DFT results

* tetragonal ScMgAu2 intermetallic in P4/mmm: DFT (r2SCAN) volume of the unit cell 74.20 Å³, number of formula units Z 1, volume per atom 18.55 Å³
* monoclinic MgCu2In2S5 (magnesium copper indium sulfide) in Cm: HSE03 unit-cell volume 436.9 Å³, number of formula units Z 2
* monoclinic Cm2Cl3 in C2/m: r²SCAN+rVV10 unit cell volume (20 atoms) 540.8 Å³
* orthorhombic MnMo3N2 (manganese molybdenum nitride) in Imm2: DFT (r2SCAN) volume of the unit cell (12 atoms) 140.2 Å³
* orthorhombic Al3AsP2 in Cmc2_1: DFT (PBE) unit cell volume 522.2 Å³, number of formula units Z 4
* tetragonal Cu2Co5Ni intermetallic in P4/mmm: EAM (force field) cell volume V (Z = 1) 90.17 Å³, volume per atom 11.27 Å³
* monoclinic Hf2NiGa3 intermetallic in Cm: DFT (r2SCAN) unit cell volume 193.4 Å³, number of atoms in the cell 12
* orthorhombic RbPSe6 in Pca2_1: hybrid DFT (HSE06) conventional cell volume (32 atoms) 1017 Å³
* tetragonal Ta4FeSi (tantalum iron silicide) in P4/mcc: DFT (r2SCAN) unit-cell volume 191.8 Å³, number of formula units Z 2
* monoclinic ordered In0.5Al0.5Sb0.25P0.25As0.5 in Pm: MACE-MPA-0 (machine-learned potential) unit cell volume 214.1 Å³, number of atoms in the cell 8
* orthorhombic InNbF8 (indium niobium fluoride) in Amm2: r²SCAN+rVV10 unit cell volume (20 atoms) 240.9 Å³
* monoclinic Tb2Pt6Ga intermetallic in C2/m: DFT (r2SCAN) volume of the unit cell 325.3 Å³, number of atoms in the cell 18, volume per atom 18.07 Å³
* rhombohedral MnCo3Ni intermetallic in R3m: DFT (PBEsol) conventional cell volume (hexagonal axes) 154.1 Å³, number of formula units Z 3
* orthorhombic SrCdCu4O6 (strontium cadmium copper oxide) in Pmm2: MACE-MPA-0 (machine-learned potential) unit cell volume 157.5 Å³, number of atoms in the cell 12
* tetragonal TaMo2 intermetallic in P4/mmm: DFT (LDA) cell volume 93.76 Å³, number of formula units Z 2
* orthorhombic Lu2Ni2Al intermetallic in Immm: DFT (r2SCAN) unit cell volume (10 atoms) 174.8 Å³
* Hf4N5 in I4/m: DFT (r2SCAN) unit cell volume 225.9 Å³, number of formula units Z 2, volume per atom 12.55 Å³
* cubic FeOs intermetallic in Pm-3m: DFT (r2SCAN) unit cell volume (2 atoms) 25.88 Å³
* rhombohedral TiW2N3 (titanium tungsten nitride) in R32: DFT (r2SCAN) unit cell volume (hexagonal axes) 356.5 Å³, number of atoms in the cell 36
* cubic Hg3Te2Br2 in I2_13: r²SCAN+rVV10 cell volume 877.5 Å³, number of atoms in the cell 28
* Ga4P2AsSb in Cm: DFT (PBE) conventional cell volume 379.9 Å³, number of formula units Z 2, volume per atom 23.75 Å³
* trigonal Nb3VP4 (niobium vanadium phosphide) in P3m1: HISS conventional cell volume 120.5 Å³, number of formula units Z 1, volume per atom 15.06 Å³
* Nb3Te in Pm-3n: DFT (r2SCAN) cell volume V (Z = 2) 146.2 Å³
* monoclinic ordered AgGaTe0.5Se1.5 in C2: DFT (LDA) conventional cell volume (16 atoms) 397.3 Å³